r²SCAN+U run on LaTi0.125Ga0.875O3 (Pnma), random alloy finished: mixing enthalpy = 2.9 meV/atom, alloy interaction parameter = 0.132 eV per shared site, mass per unit volume = 7.07 g/cm^3, relative volume deviation from Vegard's law = 0.1 %
DFT (r2SCAN) run on AgAl0.5Sc0.5O2 (R-3m, No. 166), configurationally random alloy finished: mixing enthalpy = 35.4 meV/atom, alloy interaction parameter = 0.566 eV per shared site, mass per unit volume = 5.92 g/cm^3, relative volume deviation from Vegard's law = -0.2 %
r²SCAN+rVV10 run on Bi0.208Sb1.792S3 (Pnma, No. 62), configurationally random alloy finished: mixing enthalpy = 0.5 meV/atom, alloy interaction parameter = 0.014 eV per shared site, mass per unit volume = 4.80 g/cm^3, relative volume deviation from Vegard's law = 0.0 %
DFT (r2SCAN) run on Al0.25Mn0.75B2 (P6/mmm), random alloy finished: mixing enthalpy = 31.0 meV/atom, alloy interaction parameter = 0.496 eV per shared site, mass per unit volume = 4.74 g/cm^3, relative volume deviation from Vegard's law = 1.3 %
DFT (r2SCAN) run on Lu0.75Bi0.25VO4 (I41/a), random alloy finished: mixing enthalpy = 5.2 meV/atom, alloy interaction parameter = 0.167 eV per shared site, mass per unit volume = 7.09 g/cm^3, relative volume deviation from Vegard's law = 0.0 %
r²SCAN+rVV10 run on Bi1.722In0.278Se3 (R-3m), random alloy finished: mixing enthalpy = 3.1 meV/atom, alloy interaction parameter = 0.064 eV per shared site, mass per unit volume = 7.30 g/cm^3, relative volume deviation from Vegard's law = 0.2 %
DFT (r2SCAN) run on CaSr3IrO6 (R-3c, No. 167), configurationally random alloy finished: mixing enthalpy = 10.5 meV/atom, alloy interaction parameter = 0.153 eV per shared site, net spin moment ms = 0.09 μ_B/atom, mass per unit volume = 6.24 g/cm^3, relative volume deviation from Vegard's law = 0.3 %
r²SCAN+U run on GdTi0.625Sc0.375O3 (Pnma), random alloy finished: mixing enthalpy = 3.8 meV/atom, alloy interaction parameter = 0.082 eV per shared site, net spin moment ms = 1.28 μ_B/atom, mass per unit volume = 6.91 g/cm^3, relative volume deviation from Vegard's law = 0.0 %